PBEsol predicts that Sc4Bi3Te [Cmmm] has an energy of formation of -0.86 eV/atom.

r2SCAN predicts that glassy CuY (atomic ratio Cu:Y = 74:26) (remark: a learned potential made the glass; this method failed its lab check) has a total thermal conductivity at 300 K of 6.81 W/(m K), an electronic thermal conductivity at 300 K of 6.21 W/(m K) and a vibrational thermal conductivity at 300 K of 0.60 W/(m K).

r2SCAN predicts that Sc3Ge4 [Cmcm] has a nearest neighbours (Ge–Ge) of 2.54 Å and a nearest neighbours (Sc–Ge) of 2.72 Å.

OFR2 predicts that Si3Ge2Sn [I-4m2] (remark: doubtful: the gap is so narrow that the bands may be inverted) has a mean electron mass of 0.29 m_e.

r²SCAN+rVV10 predicts that SrTl2CsCl5 [Immm] has an electron density of states mass of 4.6 m_e, an effective density of conduction states at 300 K of 2.5e+20 per cm³, a distance to the next conduction band of 0.04 eV, a hole mass of 1.2 m_e, a hole density of states mass of 1.8 m_e and an effective density of valence states at 300 K of 6.3e+19 per cm³.

r²SCAN+rVV10 with HSE06 band edges predicts that Al on Sn's site in MgSnSb2 [I-42d] (in the growth that favours it most) has a formation energy with Fermi level in mid gap of 0.23 eV.

r²SCAN+rVV10 predicts that a film of SrSn(010) on Nb(110) has a work of separation of 1.54 J/m², a shortest distance across of 2.95 Å and a contact potential of -2.50 eV.

r²SCAN+U shifted to the HSE06 gap gives MnSr2AsO6 [I4/m] a refractive index at long wavelengths of 2.16, an electronic permittivity of 4.67, a refractive index at 589 nm of 2.33, a birefringence at long wavelengths of 0.056, a birefringence at 589 nm of 0.043 and an onset of direct absorption at 1 per μm of 2.57 eV.

r²SCAN + SOC gives IrSrF5 [C2/c] a valence spin splitting of 0.00 meV, a valence spin splitting coefficient α of 0.00 eV Å, a conduction spin splitting of 0.00 meV and a conduction spin splitting coefficient α of 0.00 eV Å.

r²SCAN+rVV10 gives AgLaBaSeS2 [Cmcm] a distance to the next valence band of 0.00 eV.

r2SCAN predicts that Ga2Al2Co [C2/m] has a volume of 15.0 Å³/atom.

r²SCAN+D3(BJ)-ATM predicts that Ca4PdN2 [Cmcm] (remark: doubtful) has a static permittivity of 24.1.